Fe8Ga (space group R-3) was studied in DFT-r2SCAN, where its density equals 8.00 g/cm³, its energy above competing phases equals -3 meV/atom, its cohesive energy equals 4.52 eV/atom and its states at Fermi level equals 0.50 per eV per atom.

Within DFT-r2SCAN, SrCu5In2 (space group Immm) is found to have an absorption of a small sphere in water (400 to 700 nm) of 25 μm²/μm³ and an absorption of a small sphere in water (700 to 1350 nm) of 2.8 μm²/μm³.